Computed values

Formula & Symmetry & Method & Remark & Result \\
\hline
Ge3C & R3m & GFN1-xTB (tight binding) & - & unit cell volume (hexagonal axes, 12 atoms) 223.3 Å³ \\
ZnSiO3 & P-1 & optB88-vdW & - & unit cell volume (Z = 2) 125.6 Å³ \\
ScGaB2N4 & Amm2 & AM05 & - & conventional cell volume (16 atoms) 143.0 Å³; volume per atom 8.940 Å³ \\
K2BaBi3O9 & P-3m1 & r2SCAN meta-GGA & - & unit-cell volume 229.2 Å³; number of formula units Z 1; volume per atom 15.28 Å³ \\
Li4NCl & R-3m & DFT (PBEsol) & - & volume of the conventional unit cell (hexagonal axes, Z = 3) 221.8 Å³ \\
RhTi3Se6 & R-3 & r2SCAN meta-GGA & - & volume of the conventional unit cell (hexagonal axes, 30 atoms) 595.5 Å³ \\
ScMnFe2C & P4/mmm & PET-OMat-S (machine-learned potential) & - & unit-cell volume (Z = 1) 57.31 Å³ \\
Hf2CoAuSn2 & R3m & DFT (PBEsol) & - & unit-cell volume (hexagonal axes, 18 atoms) 358.5 Å³ \\
Ba2H3NO6 & P-62m & PBE+D3 & - & cell volume 159.6 Å³; number of atoms in the cell 12 \\
Zn3V5O15 & P-1 & r²SCAN+U & - & unit cell volume 597.1 Å³; number of atoms in the cell 46 \\
CsCl-type RhAl & - & revPBE+D3 & - & cell volume (2 atoms) 25.70 Å³; volume per atom 12.85 Å³ \\
ZrRuNiMg & F-43m & DFT-LDA & - & cell volume V 238.3 Å³; number of atoms in the cell 16; volume per atom 14.89 Å³ \\
(NH4)6Tl3Mg8RuF27 & R-3 & HSE06 hybrid DFT & - & cell volume (hexagonal axes, Z = 3) 1857 Å³ \\
Y5ZnAl4 & P4/mmm & r2SCAN meta-GGA & - & volume of the conventional unit cell 232.4 Å³; number of atoms in the cell 10 \\
Sn2InTe4 & P2/m & HISS & - & unit cell volume (7 atoms) 225.5 Å³ \\
HfTiNbN3 & I4mm & DFT (PBEsol) & - & unit-cell volume 126.2 Å³; number of atoms in the cell 12 \\
In2BiGaO6 & R3 & SevenNet-0 (machine-learned potential) & - & volume of the conventional unit cell (hexagonal axes, 30 atoms) 392.9 Å³ \\
wurtzite-derived Mg2SbN3 & Cmc21 & r2SCAN meta-GGA & - & volume of the unit cell (Z = 4) 324.0 Å³ \\
spinel CdIn2O4 & Fd-3m & HSE06+D3 & - & volume of the conventional unit cell (56 atoms) 759.4 Å³ \\
Fe2Co7Pd3 & Cm & r2SCAN meta-GGA & doubtful: it relaxed to a cell whose proportions differ from the given one's by over 8% & cell volume V 293.6 Å³; number of formula units Z 2; volume per atom 12.23 Å³ \\
La2AgZn6 & Fm-3m & r2SCAN meta-GGA & - & cell volume 738.0 Å³; number of atoms in the cell 36 \\
Hf2TiVO8 & Imm2 & r2SCAN meta-GGA & - & cell volume V 270.7 Å³; number of atoms in the cell 24; volume per atom 11.28 Å³ \\
Sc8TeS3 & I4mm & MACE-MPA-0 (machine-learned potential) & - & volume of the conventional unit cell (24 atoms) 521.8 Å³; volume per atom 21.74 Å³ \\
Pd3In2Sn3 & R-3m & HSE06 hybrid DFT & - & conventional cell volume (hexagonal axes) 493.8 Å³; number of atoms in the cell 24 \\